Calculated properties

[DFT (r2SCAN)] strontium magnesium vanadium oxide Sr3MgV2O9 [P-3m1]: electron effective mass in the ab plane = 1.2 m₀, effective electron mass in the c direction = 1.4 m₀
[DFT (r2SCAN)] Hg2Sb2O7 [Fd-3m], at 300 K: median free path of the heat carriers = 65 nm, median phonon group velocity (heat-carrying modes) = 2.5 km s⁻¹, median relaxation time τ of the heat carriers = 35 ps
[DFT (r2SCAN)] Y-Ga-Al compound Y4Ga12Al [Im-3m]: interband contribution to ε2 at 3 eV = 15, interband contribution to ε2 at 5 eV = 6.7
[r2SCAN+rVV10] CsAl(NH2)4 [P4/n]: phonon free energy at 50 K = 205 meV per atom, phonon free energy at 100 K = 203 meV per atom, phonon free energy at 200 K = 194 meV per atom, phonon free energy at 298 K = 181 meV per atom, phonon free energy at 600 K = 116 meV per atom, phonon free energy at 1000 K = -10 meV per atom